Simulation summary

BaTaSbO6 (space group P312) | DFT (r2SCAN) | electron self-trapping energy: 0.25 eV | depth of the self-trapped electron's level: 1.41 eV | self-trapping energy of an electron on a metal or metalloid: 0.25 eV
Ge₃SiO₈ (space group No. 154) | DFT (r2SCAN) (remark: no self-trapped carrier was found) | electron self-trapping energy: 0.00 eV